Simulation summary

With DFT-r2SCAN, we obtain for tetragonal Ti2ZrNi4Sb4 in I-42m (applied [100]–[001] shear of +3%) a strain energy of 3.499 meV atom⁻¹ and a shear stress of 1.976 GPa.
Calculations on Mg4ZnS3Se2 in R3m (+1% biaxial strain in the (0001) plane, other dimensions held) with PET-OMat-S (machine-learned potential) yield a strain energy of 1.796 meV atom⁻¹ and a mean in-plane normal stress in the tension-positive convention of 1.179 GPa.
Calculations on Li3N in P6/mmm (+1% biaxial strain in the (0001) plane) with DFT-r2SCAN yield a strain energy of 1.048 meV atom⁻¹ and a mean in-plane normal stress in the tension-positive convention of 1.529 GPa.
With r²SCAN+rVV10, we obtain for tetragonal Ag2Cu2TiTe4 in I-42m (under biaxial strain of +0.75% in the (001) plane) a strain energy of 0.569 meV atom⁻¹ and a mean in-plane normal stress in the tension-positive convention of 0.463 GPa.
With DFT-PBEsol, we obtain for tetragonal Hf4CoP in P4/mcc (uniaxially strained by -2.25% along [001]) (remark: doubtful) a strain energy of 5.344 meV atom⁻¹.
With Stillinger-Weber (force field), we obtain for tetragonal Cd2Hg2ZnSe5 in I-4m2 (uniaxially strained by +2% along [001], zero transverse strain) a strain energy of 2.650 meV atom⁻¹ and a tension-positive uniaxial stress of 1.574 GPa.
Calculations on rhombohedral Ca4Co3Ir3Pb2 in R-3m (under biaxial strain of +3% in the (0001) plane) with SevenNet-0 (machine-learned potential) yield a strain energy of 15.90 meV atom⁻¹ and a mean in-plane normal stress in the tension-positive convention of 4.138 GPa.
With PET-MAD-S 1.6 (machine-learned potential), we obtain for tetragonal CdZnSnSe4 in I-4 (under biaxial strain of +1% in the (001) plane) a strain energy of 0.738 meV atom⁻¹ and a mean in-plane normal stress in the tension-positive convention of 0.423 GPa.